Simulation summary

triclinic Mg2FeTeO6 [P1], temperature: 300 K
functional: r²SCAN+U
a-axis lattice thermal conductivity of a single 100 nm grain: 5.4 W/(m K)
single-grain lattice thermal conductivity κ_l (b axis, 100 nm grain): 5.2 W/(m K)
intragrain lattice thermal conductivity along c for a grain size of 100 nm: 5.0 W/(m K)

tetragonal PdO [P42/mmc], at 300 K
functional: DFT (r2SCAN)
a-axis lattice thermal conductivity of a single 100 nm grain: 39 W/(m K)
single-grain lattice thermal conductivity κ_l (b axis, 100 nm grain): 39 W/(m K)
intragrain lattice thermal conductivity along c for a grain size of 100 nm: 34 W/(m K)

NiMnIn2O6 [P21/c], at 300 K
functional: r²SCAN+U
a-axis lattice thermal conductivity of a single 100 nm grain: 2.5 W/(m K)
single-grain lattice thermal conductivity κ_l (b axis, 100 nm grain): 2.8 W/(m K)
intragrain lattice thermal conductivity along c for a grain size of 100 nm: 2.2 W/(m K)

B11 TiAu [P4/nmm], temperature: 600 K
functional: DFT (r2SCAN)
remark: metallic, and in good metals electrons carry most of the heat; by r2SCAN, their part is 46 W/(m K) at 300 K; the lattice part leaves out scattering by electrons, so may be too high
a-axis lattice thermal conductivity of a single 100 nm grain: 3.9 W/(m K)
single-grain lattice thermal conductivity κ_l (b axis, 100 nm grain): 3.9 W/(m K)
intragrain lattice thermal conductivity along c for a grain size of 100 nm: 2.6 W/(m K)

rhombohedral ordered BaSe0.75S0.25 [R-3m], temperature: 300 K
functional: r²SCAN+rVV10
a-axis lattice thermal conductivity of a single 100 nm grain: 3.9 W/(m K)
single-grain lattice thermal conductivity κ_l (b axis, 100 nm grain): 3.9 W/(m K)
intragrain lattice thermal conductivity along c for a grain size of 100 nm: 3.5 W/(m K)

hexagonal elpasolite Cs2NaAlF6 [R-3m], at 300 K
functional: DFT (r2SCAN)
a-axis lattice thermal conductivity of a single 100 nm grain: 1.1 W/(m K)
single-grain lattice thermal conductivity κ_l (b axis, 100 nm grain): 1.1 W/(m K)
intragrain lattice thermal conductivity along c for a grain size of 100 nm: 0.97 W/(m K)

hexagonal BaP [P-62m], temperature: 300 K
functional: r²SCAN+rVV10
a-axis lattice thermal conductivity of a single 100 nm grain: 1.6 W/(m K)
single-grain lattice thermal conductivity κ_l (b axis, 100 nm grain): 1.6 W/(m K)
intragrain lattice thermal conductivity along c for a grain size of 100 nm: 1.8 W/(m K)

tetragonal ErBi2O4I [P4/mmm], temperature: 600 K
functional: DFT (r2SCAN)
a-axis lattice thermal conductivity of a single 100 nm grain: 3.0 W/(m K)
single-grain lattice thermal conductivity κ_l (b axis, 100 nm grain): 3.0 W/(m K)
intragrain lattice thermal conductivity along c for a grain size of 100 nm: 0.57 W/(m K)